{"formula": "SrAl2TiO6", "sg": "No. 155", "xc": "MACE-MPA-0+D3(BJ) (machine-learned potential)", "unit cell volume (hexagonal axes, Z = 3) [Å³]": 303.9, "volume per atom [Å³]": 10.13}
{"formula": "Hf4S5Te3", "sg": "No. 8", "xc": "PET-OMat-S (machine-learned potential)", "cell volume V [Å³]": 633.5, "number of formula units Z": 2}
{"formula": "CsRbTlAsTe3", "sg": "P213", "xc": "r²SCAN+rVV10", "cell volume V (Z = 4) [Å³]": 1144, "volume per atom [Å³]": 40.87}
{"formula": "In2Ga3As4Sb", "sg": "No. 8", "xc": "PET-OMAD-S (machine-learned potential)", "conventional cell volume [Å³]": 519.2, "number of formula units Z": 2}
{"formula": "La2Rh4Sn3Bi", "sg": "No. 115", "xc": "DFT (r2SCAN)", "conventional cell volume [Å³]": 222.9, "number of formula units Z": 1}
{"formula": "ordered In0.5Ga0.5Bi", "sg": "No. 137", "xc": "SevenNet-l3i5 (machine-learned potential)", "volume of the unit cell (8 atoms) [Å³]": 241.7}
{"formula": "In4S2Te3Se", "sg": "No. 1", "xc": "DFT (r2SCAN)", "volume of the unit cell [Å³]": 328.7, "number of atoms in the cell": 10}
{"formula": "BaSn3S4", "sg": "No. 160", "xc": "r²SCAN+rVV10", "conventional cell volume (hexagonal axes) [Å³]": 658.1, "number of formula units Z": 3}
{"formula": "Cs5TaO4F2", "sg": "Amm2", "xc": "r²SCAN+rVV10", "volume of the conventional unit cell (Z = 2) [Å³]": 615.6}
{"formula": "TiCuAl4", "sg": "No. 38", "xc": "CHGNet 0.3.0 (machine-learned potential)", "volume of the conventional unit cell (Z = 2) [Å³]": 180.9}
{"formula": "Ga3Al2Bi3Sb2", "sg": "No. 5", "xc": "DFT (r2SCAN)", "conventional cell volume [Å³]": 617.3, "number of atoms in the cell": 20}
{"formula": "TiMnAlGa", "sg": "No. 139", "xc": "MACE-MPA-0 (machine-learned potential)", "unit cell volume [Å³]": 236.8, "number of atoms in the cell": 16, "volume per atom [Å³]": 14.80}
{"formula": "NaSnS", "sg": "P-3m1", "xc": "r²SCAN+rVV10", "volume of the unit cell (Z = 2) [Å³]": 173.5}
{"formula": "HfWV2O8", "sg": "No. 47", "xc": "MACE-MPA-0 (machine-learned potential)", "unit cell volume (12 atoms) [Å³]": 140.2, "volume per atom [Å³]": 11.69}
{"formula": "IrNi3Si4", "sg": "No. 9", "xc": "GFN1-xTB (tight binding)", "unit cell volume (Z = 4) [Å³]": 455.6}
{"formula": "rock-salt niobium monocarbide", "sg": "No. 225", "xc": "DFT (r2SCAN)", "cell volume [Å³]": 91.59, "number of atoms in the cell": 8, "volume per atom [Å³]": 11.45}